{"formula": "As₂O₅", "sg": "P2₁2₁2₁, No. 19", "case": "for T = 600 K", "xc": "DFT-r2SCAN", "upper cut-off frequency enclosing 50% of the integrated spectral thermal conductivity κ(ω) [cm^-1]": 89, "upper cut-off frequency enclosing 90% of the integrated spectral thermal conductivity κ(ω) [cm^-1]": 254}
{"formula": "CaBi(BO₃)₂", "sg": "R3̄, No. 148", "case": "for T = 300 K", "xc": "DFT-r2SCAN", "upper cut-off frequency enclosing 50% of the integrated spectral thermal conductivity κ(ω) [cm^-1]": 60, "upper cut-off frequency enclosing 90% of the integrated spectral thermal conductivity κ(ω) [cm^-1]": 183}
{"formula": "NiIrTeO6", "sg": "P-31c", "case": "at 300 K", "xc": "r²SCAN+U", "upper cut-off frequency enclosing 50% of the integrated spectral thermal conductivity κ(ω) [cm^-1]": 64, "upper cut-off frequency enclosing 90% of the integrated spectral thermal conductivity κ(ω) [cm^-1]": 154}
{"formula": "HfZrO4", "sg": "P-1", "case": "at 600 K", "xc": "DFT-r2SCAN", "upper cut-off frequency enclosing 50% of the integrated spectral thermal conductivity κ(ω) [cm^-1]": 83, "upper cut-off frequency enclosing 90% of the integrated spectral thermal conductivity κ(ω) [cm^-1]": 383}
{"formula": "RbTi₂(PO₄)₃", "sg": "R3̄c, No. 167", "case": "for T = 300 K", "xc": "DFT-r2SCAN", "upper cut-off frequency enclosing 50% of the integrated spectral thermal conductivity κ(ω) [cm^-1]": 115, "upper cut-off frequency enclosing 90% of the integrated spectral thermal conductivity κ(ω) [cm^-1]": 366}
{"formula": "dolomite-type MgSn(BO₃)₂", "case": "for T = 600 K", "xc": "DFT-r2SCAN", "upper cut-off frequency enclosing 50% of the integrated spectral thermal conductivity κ(ω) [cm^-1]": 99, "upper cut-off frequency enclosing 90% of the integrated spectral thermal conductivity κ(ω) [cm^-1]": 282}
{"formula": "Ca₄NiO₆", "sg": "R3̄c, No. 167", "case": "for T = 300 K", "xc": "r²SCAN+U", "upper cut-off frequency enclosing 50% of the integrated spectral thermal conductivity κ(ω) [cm^-1]": 96, "upper cut-off frequency enclosing 90% of the integrated spectral thermal conductivity κ(ω) [cm^-1]": 276}
{"formula": "litharge (PbO)", "case": "for T = 600 K", "xc": "r²SCAN+rVV10", "upper cut-off frequency enclosing 50% of the integrated spectral thermal conductivity κ(ω) [cm^-1]": 44, "upper cut-off frequency enclosing 90% of the integrated spectral thermal conductivity κ(ω) [cm^-1]": 304}
{"formula": "SrIn2O4", "sg": "Fd-3m", "case": "at 300 K", "xc": "DFT-r2SCAN", "upper cut-off frequency enclosing 50% of the integrated spectral thermal conductivity κ(ω) [cm^-1]": 47, "upper cut-off frequency enclosing 90% of the integrated spectral thermal conductivity κ(ω) [cm^-1]": 155}
{"formula": "ordered CdSe₀.₅S₀.₅", "sg": "P4̄m2, No. 115", "case": "for T = 300 K", "xc": "r²SCAN+rVV10", "upper cut-off frequency enclosing 50% of the integrated spectral thermal conductivity κ(ω) [cm^-1]": 27, "upper cut-off frequency enclosing 90% of the integrated spectral thermal conductivity κ(ω) [cm^-1]": 61}
{"formula": "AlVMoO₇", "sg": "Pnma, No. 62", "case": "for T = 600 K", "xc": "DFT-r2SCAN", "upper cut-off frequency enclosing 50% of the integrated spectral thermal conductivity κ(ω) [cm^-1]": 95, "upper cut-off frequency enclosing 90% of the integrated spectral thermal conductivity κ(ω) [cm^-1]": 568}
{"formula": "TiV2Se4", "sg": "C2/m", "case": "at 300 K", "xc": "DFT-r2SCAN", "upper cut-off frequency enclosing 50% of the integrated spectral thermal conductivity κ(ω) [cm^-1]": 61, "upper cut-off frequency enclosing 90% of the integrated spectral thermal conductivity κ(ω) [cm^-1]": 135}